Simulation summary

Crystal; Symmetry; Theory; Remark; Mixing enthalpy with respect to P1 AlSeH and P1 AlSH [meV/atom]
Al4SeS3H4; P1, #1; r2SCAN+D3(BJ); doubtful: the cell and its end members may not have kept one structure; 3.552